{"formula": "GaAl₂N₃", "sg": "Cc, #9", "xc": "MS1", "cell volume (Z = 4) [Å³]": 258.3}